formula  symmetry  method  result
BiHgRbF6  P312, no. 149  LDA  calculated Eg (direct) 3.398 eV
Sn3Pt2PdLa2Ca  Amm2, no. 38  r²SCAN  unscreened Drude plasma energy 2.91 eV; lowest bare plasma energy over all polarisations 2.57 eV; lowest plasmon energy 13.25 eV; −ε′/ε″ (633 nm) 0.18; solar absorptance at zero transmittance 47 %; T_lum (film thickness 10 nm) 27 %